Calculated properties

r2SCAN run on HfTaMn4 (P-6m2) finished: zz component of the Hf electric-field-gradient tensor in its principal axis system = -4.54 ×10²¹ V/m², hafnium electric field gradient (EFG) asymmetry parameter = 0.37, magnitude of CQ(Hf) = 370 MHz, highest pure quadrupole resonance frequency of hafnium = 78.2 MHz, zz component of the Ta electric-field-gradient tensor in its principal axis system = -11.3 ×10²¹ V/m², tantalum electric field gradient (EFG) asymmetry parameter = 0.28
r2SCAN+rVV10 run on La8Sb3AsTe4 (R-3m) finished: 5d orbital population per La atom (occupied states) = 2.1, 4f orbital population per La atom (occupied states) = 0.2, occupied La 4f band center relative to the Fermi level = -2.07 eV, 5s orbital population per Sb atom (occupied states) = 1.5, occupied Sb 5s band center relative to the Fermi level = -9.29 eV, 5p orbital population per Sb atom (occupied states) = 3.7
r2SCAN and r2SCAN+rVV10 run on PdGeS3 (C2/m) finished: optical permittivity ε_opt = 7.17, ionic part of the relative permittivity = 1.03, refractive index n = 2.68, optical birefringence = 0.710, reflectivity below the band gap = 0.208, αe = 17.2 Å³ per formula unit
r2SCAN run on ScFe3Si2 (P6/mmm) finished: maximum local spin magnetic moment μ_spin within a sphere = 2.21 Bohr magnetons
r2SCAN run on Ba2Pt2In (C2/c) finished: elastic stiffness C44 = 22.5 GPa, elastic stiffness C55 = 27.7 GPa, elastic stiffness C66 = 23.3 GPa, elastic stiffness C15 = -4.2 GPa, elastic stiffness C25 = 1.4 GPa, elastic stiffness C35 = -2.3 GPa
r2SCAN run on YScPt (P-62m) finished: plasma frequency = 2.36 eV, rms electron group velocity at EF = 2.15 ×10⁵ m/s, figure of merit ρ0λ = 23.0 ×10⁻¹⁶ Ω m², min. plasma freq. = 1.59 eV, maximum Drude plasma frequency = 3.42 eV, ρλ product along the best axis = 12.8 ×10⁻¹⁶ Ω m²
AM05 run on WPb3S4Se4 (R3m), constrained to the WSn3S4Se4 lattice finished: theoretical band gap = 0.00 eV
r2SCAN run on cristobalite-type boron arsenate, T = 300 K finished: a-axis lattice thermal conductivity of a single 100 nm grain = 22 W/mK, κL ∥ b (within one 100 nm grain) = 22 W/mK, phonon thermal conductivity in the c direction inside one 100 nm grain = 17 W/mK